Calculated properties

Task: estimate the r2SCAN+rVV10 result for P6_3/mmc BN(0001) on P2_1/c LaVO4(011).
Answer: separation work 0.23 J/m^2, shortest nearest-neighbor distance across the interface 2.53 Å and interfacial dipole energy -0.22 eV

Q: What does r2SCAN give for Y-211 (Y211) (300 K)?
A: The median mean free path of heat carriers is 42 nm, the median speed of heat-carrying phonons is 2.9 km s⁻¹ and the median heat-carrier lifetime is 13 ps.

Task: estimate the Eliashberg theory (on r2SCAN's linear response, with PBEsol's spin-orbit correction) result for monoclinic PdTe5 (P2/m).
Answer: Sommerfeld coefficient γ (r2SCAN, SOC-corrected where applicable) 8.70 mJ/(mol K²), T_c (anisotropic Eliashberg, r2SCAN, any SOC correction included) 1.4 K, λ_e-ph 0.60, superconducting critical temperature T_c from the isotropic Eliashberg equations 1.3 K, r2SCAN pairing gap variation over the Fermi surface, with spin-orbit correction if any 33 % and intrinsic London penetration depth from r²SCAN, with any correction for spin-orbit coupling 66 nm

Q: What does r2SCAN give for rhombohedral K2Ta4O11 (R-3c) (300 K)?
A: The third-order force as a percentage of the second-order force for classical thermal displacements is 13, the 4ph percentage of the scattering rate of heat-carrying modes is 23 and the percentage contribution of tunneling to thermal conductivity is 34.

Task: estimate the r2SCAN result for monoclinic MgIn2Sn6 (C2/m).
Answer: D(E_F) with spin-orbit interaction 0.04 per eV per atom

Task: estimate the r2SCAN result for triclinic Zn6VO4(PO4)3 (P1).
Answer: K/G 1.45, longitudinal sound velocity 4.13 km s⁻¹, shear sound velocity 2.48 km s⁻¹, average acoustic velocity 2.74 km s⁻¹, θ_D 347 K and minimum lattice thermal conductivity κ_min 0.92 W/m·K

Task: estimate the r2SCAN result for hexagonal Zr5Al3 (P6_3/mcm).
Answer: d ln μ/d ln V of the magnetic moment μ 5.69 and bulk modulus B 95.7 GPa

Task: estimate the r2SCAN+rVV10 with HSE06 band edges result for MoSSe on HfSSe (remark: this method failed a lab check: barrier for holes).
Answer: valence band offset E_v(HfSSe) − E_v(MoSSe) -0.585 eV

Q: What does r2SCAN+rVV10 give for rhombohedral ordered Cs0.5Na0.5HgI3 (R-3)?
A: The average QTAIM charge of Cs is 0.84 e, the average QTAIM charge of Na is 0.86 e, the average QTAIM charge of Hg is 0.46 e and the average QTAIM charge of I is -0.44 e.

Task: estimate the PBEsol result for trigonal NiTi (P31m).
Answer: ΔH_f -0.39 eV per atom
Experiment gives NiTi (phase not stated) a formation enthalpy of -67 kJ/mol (298 K).

Task: estimate the r2SCAN result for monoclinic Cu2ZnSiTeSe3 (Cm).
Answer: dimensionless Fröhlich coupling strength for electrons 0.174, electron polaron binding energy E_p 4.9 meV, electron polaron mass 0.12 m_0, Fröhlich electron-phonon coupling parameter for holes 0.352, stabilisation energy of the hole polaron 10 meV and average ħω_LO 28 meV

Task: estimate the r2SCAN shifted to the HSE06 gap result for KTb2CuS4 (Cmcm).
Answer: refractive index at 589 nm for light polarized along a 2.53, refractive index for 589 nm light polarised parallel to the b-axis 2.45 and refractive index at 589 nm for light polarized along c 2.61